DFT results

* SrPt2InSb (P21/m): r2SCAN energy width ΔE of the hyperbolic window 0.00 eV, mean imaginary part of the interband dielectric function from 800 to 2500 nm 28
* Ir3Ru (P4/mmm): LDA D(E) averaged from about 0.2 eV below to about 0.2 eV above EF 0.919 states/eV per atom, mean magnitude of the group velocity on the Fermi surface 6.312 10⁵ m/s
* clinopyroxene ZnSiO3 (C2/c): r2SCAN vibrational free energy at 50 K 86 meV per atom, vibrational free energy at 100 K 84 meV per atom, vibrational free energy at 200 K 76 meV per atom, vibrational free energy at 298 K 62 meV per atom, vibrational free energy at 600 K -14 meV per atom, vibrational free energy at 1000 K -167 meV per atom
* Sn2Pd3Ni3 (P2_1/m), (2+2) SL: mBEEF theoretical energy band gap 0.00 eV
* GaCoFe (P6_3/mmc): PBEsol D(E) averaged from about 0.2 eV below to about 0.2 eV above EF 0.748 states/eV per atom, DOS spin polarization near EF -41.78 %, highest spin moment of any atom 2.395 μB
* Fe8Ba6S15 (I4/m), (101) slab, top layer a half-occupied layer of S, then Fe: r2SCAN average surface stress (fxx + fyy)/2 (positive in tension) 0.3 N/m
* TiHfBa2S6 (Fm-3m): HSE06 theoretical energy band gap 0.80 eV
* AgTeSe3 (C2/m): r²SCAN+rVV10 Drude plasma frequency 2.71 eV, rms electron group velocity at EF 5.50 ×10⁵ m/s, ρλ 45.7 ×10⁻¹⁶ Ω m², minimum unscreened plasma frequency 0.53 eV, Drude plasma energy (maximum over directions) 4.56 eV, ρλ product along the best axis 17.7 ×10⁻¹⁶ Ω m²
* GeI2 (P63mc): r²SCAN+rVV10 and r²SCAN electron Fröhlich coupling constant 1.77, polaron binding energy E_pol (electron) 31 meV, effective mass of the electron polaron 0.46 m0, dimensionless Fröhlich hole–phonon coupling constant 3.59, hole-polaron binding energy Eb 67 meV, effective mass of the hole polaron 3.6 m0
* BiAg3Mg4 (R-3m): r2SCAN Vzz(Bi) 27.7 ×10²¹ V/m², electric field gradient asymmetry η at the bismuth nucleus 0.00, absolute value of the nuclear quadrupole coupling constant of bismuth 283 MHz, highest NQR transition frequency for Bi 47.1 MHz
* AgCuMgSnTe4 (I-4), +2% uniaxial strain along [001], other dimensions held: r2SCAN lowest Γ-point phonon frequency excluding acoustic modes (imaginary reported as negative) 40.18 cm-1
* AuSc2Si3 (Fmmm): r2SCAN shear modulus of elasticity 55.7 GPa, Young's modulus (Y) 144 GPa, negative ratio of transverse to axial strain 0.29, volumetric mass density 5.81 g cm⁻³, K 105 GPa, universal anisotropy index A^U 0.57
* Mg2ZnAl3Sb3Te3 (Cm): DD-RSH-CAM theoretical energy band gap 2.18 eV
* Mg2SeS (R-3m), holes: r²SCAN + SOC maximum power factor per unit relaxation time (PF/τ) at 300 K 5.5 ×10¹⁰ W/(m K² s), maximum power factor per unit relaxation time (PF/τ) at 600 K 19 ×10¹⁰ W/(m K² s), maximum power factor per unit relaxation time (PF/τ) at 900 K 39 ×10¹⁰ W/(m K² s)
* Nb4As3 (Cmcm): r2SCAN optical absorption per unit volume of a small spherical particle in water between 400 and 700 nm 14 μm²/μm³, optical absorption per unit volume of a small spherical particle in water between 700 and 1350 nm 4.6 μm²/μm³
* orthorhombic SiAs2 (Pbam), Si vacancy, site 4h at 0.19 0.76 0.5: r²SCAN+rVV10 with HSE06 band edges (remark: further charges may be stable) emission linewidth at 300 K for hole capture by the -2 charge state 0.18 eV
* orthorhombic TiCaO3: r2SCAN (remark: has imaginary modes; without LO-TO splitting) highest optical phonon frequency at Γ 813 cm-1
* Ca2V2O7(001) covered by Cu(111): r²SCAN+rVV10 (remark: this method failed a lab check: work of separation) work of separation W_sep 0.900 J/m2
* TiO(SO4)·H2O (P2_12_12_1): HSE06 theoretical minimum vertical gap between the valence and conduction bands 4.21 eV, theoretical band gap in the presence of spin-orbit coupling 4.19 eV
* Ir5Cu5In2 (P2/m), (1+1) SL: r2SCAN E_f 0.32 eV/atom
* interface of In0.0625Al0.625Ga0.3125As0.8125P0.1875 with In0.125Al0.0625Ga0.8125As on GaAs(001): HSE06 + SOC conduction-band edge of In0.125Al0.0625Ga0.8125As above that of In0.0625Al0.625Ga0.3125As0.8125P0.1875 -0.305 eV, valence-band edge of In0.0625Al0.625Ga0.3125As0.8125P0.1875 above that of In0.125Al0.0625Ga0.8125As -0.460 eV, theoretical band gap Eg of In0.0625Al0.625Ga0.3125As0.8125P0.1875 1.952 eV, theoretical band gap Eg of In0.125Al0.0625Ga0.8125As 1.188 eV
* TlYCrCl6 (C2): HSE06 theoretical minimum vertical gap between the valence and conduction bands 3.30 eV, theoretical band gap in the presence of spin-orbit coupling 3.28 eV
* Ca3Au (P21/m): r2SCAN Ca 3d projected DOS at the Fermi level (states/eV per Ca atom) 0.67, Au 5d projected DOS at the Fermi level (states/eV per Au atom) 0.032
* BiYSe3 (P2_1/m), holes in the valence band: HSE06 + SOC maximum power factor per unit relaxation time (PF/τ) at 300 K 4.8 ×10¹⁰ W/(m K² s), maximum power factor per unit relaxation time (PF/τ) at 600 K 10 ×10¹⁰ W/(m K² s), maximum power factor per unit relaxation time (PF/τ) at 900 K 17 ×10¹⁰ W/(m K² s)